SnB2S4 (Cccm)
functional: hybrid DFT (HSE06)
calculated E_gap: 2.37 eV

Au2BrI (P-421m), at 0.5 GPa
functional: SCAN
calculated E_gap: 1.62 eV

La2MgNiO6 (R-3, No. 148)
functional: hybrid DFT (HSE06)
calculated E_gap: 2.67 eV

C2Ge3Si3 (Pmm2, No. 25), -2.4% uniaxial deformation along [001]
functional: DFT-PBEsol
calculated E_gap: 0.00 eV

AgMnSe2 (P-3m1, No. 164)
functional: hybrid DFT (HSE06)
calculated E_gap: 0.00 eV

BaLaN3Nb2O3 (Pmc2_1, No. 26)
functional: r²SCANh
calculated E_gap: 2.47 eV

Cl6H2Mn (C2/c, No. 15)
functional: r²SCAN+U+rVV10
calculated E_gap: 0.75 eV

BiCd2O6Sb (R-3, No. 148)
functional: DFT (r2SCAN)
calculated E_gap: 2.12 eV

AlGa2LaPt (100) (Imm2, No. 44), t_film = 12.8 Å
functional: hybrid DFT (HSE06)
calculated E_gap: 0.00 eV

C6H6In2F2O4 (P-1, No. 2), at p = 2 GPa
functional: HSE06+D3
calculated E_gap: 4.30 eV

Na2HgSiSe4 (I-42m)
functional: hybrid DFT (HSE06)
calculated E_gap: 2.25 eV

Li2S3Si (Cmc2_1, No. 36)
functional: hybrid DFT (HSE06)
calculated E_gap: 4.13 eV

Cr2Se4Ti (C2/m, No. 12)
functional: DFT (r2SCAN)
calculated E_gap: 0.00 eV

AgBO4Zn2 (I222, No. 23)
functional: Hartree-Fock
calculated E_gap: 10.89 eV

Lu2O7Ti2 (C2/m, No. 12)
functional: hybrid DFT (HSE06)
calculated E_gap: 5.55 eV

BF4K (Ia-3d, No. 230)
functional: hybrid DFT (HSE06)
calculated E_gap: 9.48 eV